formula & symmetry & theory & bulk modulus in the random-phase approximation [GPa] \\
\hline
Li$_4$BaBi$_2$ & R$\bar{3}$m & the RPA on the bulk modulus (on r²SCAN's orbitals) & 29.5 \\